DFT results

Crystal  Symmetry  System  Method  Remark  Result
GdPd₂Pb  Fm3̄m  -  DFT-r2SCAN  the crystal is unstable  energy required to release solid Gd 1.47 eV atom⁻¹
NaNbTe₂  P6₃/mmc  -  r²SCAN+rVV10 with independent particles and G0W0's gap  -  IPA optical dielectric constant 13.21; variation of the optical absorption onset with polarisation 0.45 eV
AuSiP  R3m  -  DFT-HSE06  -  signed distance to the hull of all other phases (positive above) -105 meV/atom
KTlBi2S4  P2/m  -  DFT-HSE06  -  theoretical band gap 1.06 eV
Ta₃Ru₂Ti  P4/mmm  -  DFT-PBEsol  -  lowest ω_opt(Γ) (< 0 if imaginary) 87.04 1/cm; basal-plane ρe-ph at 300 K 32.02 uOhm cm; phonon-limited electrical resistivity ρc at 300 K 64.00 uOhm cm; electron-phonon coupling constant λ 0.603; average distance an electron travels between collisions at 300 K 5.192 nm
Gd₂Re₂Al  Immm  -  DFT-r2SCAN  -  V/N 21.5 Å3/atom
In₂GaN₃  P3̄m1  (0001)-plane biaxial strain: +2%  GFN1-xTB (tight binding)  -  lowest ω_opt(Γ) (< 0 if imaginary) 83.59 1/cm
CoO  P4₂/mmc  -  r²SCAN+U  -  theoretical Eg (direct) 1.90 eV